At the MACE-MPA-0+D3(BJ) (machine-learned potential) level, MgZnSe2 (space group R3m) shows a cell volume V (hexagonal axes, 12 atoms) of 293.7 Å³ and a volume per atom of 24.48 Å³. At the r²SCAN level, ZrNi2BeBC (space group I4mm) shows a unit-cell volume (Z = 2) of 127.8 Å³. At the r²SCAN level, ZnSe (space group P6_3mc) shows a cell volume V (Z = 8) of 363.8 Å³. According to GGA-PBE, KReO4 (space group I41/a) has a volume of the conventional unit cell of 441.1 Å³ and a number of atoms in the cell of 24. At the r2SCAN+U+rVV10 level, Cs4Cu3F10 (space group C2/m) shows a volume of the conventional unit cell (Z = 2) of 601.5 Å³. According to r²SCAN, KPt3Ge2 (space group Cmcm) has a unit-cell volume of 505.7 Å³ and a number of formula units Z of 4. According to GGA-PBEsol, La2MgO4 (space group I4/mmm) has a conventional cell volume (Z = 2) of 201.0 Å³. According to SevenNet-0 (machine-learned potential), CaCuSi3 (space group I4mm) has a conventional cell volume of 167.8 Å³ and a number of formula units Z of 2. According to MACE-MPA-0 (machine-learned potential), OsPtO4 (space group Cmmm) has a unit-cell volume of 134.0 Å³ and a number of formula units Z of 2. At the r2SCAN+rVV10 level, LaMgNi4 (space group F-43m) shows a unit cell volume of 350.6 Å³ and a number of atoms in the cell of 24. According to HSE, Ba3SbBO3 (space group P6_3/mmc) has a unit-cell volume (16 atoms) of 395.5 Å³. According to AM05, β-Ag2MoO4 has a cell volume V (Z = 8) of 795.8 Å³. According to HSE, ZrNb2O6 (space group P4_2/mnm) has a volume of the unit cell (Z = 2) of 217.3 Å³. According to r2SCAN+rVV10, CuAl2Se3Br (space group Cm) has a unit cell volume (Z = 2) of 336.0 Å³ and a volume per atom of 24.00 Å³. According to r2SCAN+U, Cr2O3(AsO4) (space group P1) has a conventional cell volume of 141.6 Å³ and a number of formula units Z of 1. According to r²SCAN, Mg3HfO5 (space group Pmn21) has a unit cell volume of 757.4 Å³ and a number of formula units Z of 8.